With r2SCAN, we obtain for Sc2Fe5C4 in Fmmm a log moment slope with log volume of 2.29.
Calculations on CeCo4B in P6/mmm with r2SCAN yield a log moment slope with log volume of 1.75 and a hydrostatic bulk modulus of 165 GPa.
Calculations on Y5Fe2Ag in I4/mcm with r2SCAN yield a log moment slope with log volume of 0.93 and a hydrostatic bulk modulus of 53.8 GPa.
With r2SCAN, we obtain for La5CoPb3 in P63/mcm a log moment slope with log volume of 2.29 and a hydrostatic bulk modulus of 47.9 GPa.